r²SCAN predicts that SrTa2O6 (strontium metatantalate) in C2/m has a unit cell volume (Z = 2) of 266.0 Å³ and a volume per atom of 14.78 Å³.
GGA-PBE predicts that the vanadium chromium tungsten silicide V2Cr2W2Si5 in Ibam has a unit cell volume (Z = 4) of 583.0 Å³.
r²SCAN gives the gadolinium scandium oxide Gd3ScO in Pm-3m a cell volume of 119.1 Å³ and a number of formula units Z of 1.
r2SCAN+rVV10 gives RbGeH2 in C2 a cell volume (Z = 4) of 380.3 Å³ and a volume per atom of 23.77 Å³.
r²SCAN gives CaLaNiO4 in P4/mmm a unit cell volume (Z = 2) of 171.4 Å³.
r2SCAN+rVV10 gives GeSb3O6 in P21 a volume of the unit cell of 624.4 Å³, a number of atoms in the cell of 40 and a volume per atom of 15.61 Å³.
GGA-PBE gives the manganese rhodium germanide MnRhGe in Ima2 a cell volume (Z = 12) of 531.4 Å³ and a volume per atom of 14.76 Å³.
HSE predicts that YPt in Cmcm has a unit cell volume of 177.0 Å³ and a number of atoms in the cell of 8.
CHGNet 0.3.0 (machine-learned potential) gives cubic perovskite strontium ferrate(IV) in Pm-3m a cell volume of 60.00 Å³, a number of formula units Z of 1 and a volume per atom of 12.00 Å³.
BLYP gives TaNO in C2/m a unit cell volume (Z = 8) of 339.3 Å³.
r2SCAN+rVV10 predicts that Cd2ZnS3 in Cc has a conventional cell volume (Z = 4) of 550.8 Å³ and a volume per atom of 22.95 Å³.
r²SCAN predicts that CaPdSiN in P4/nmm has a unit-cell volume of 126.0 Å³ and a number of formula units Z of 2.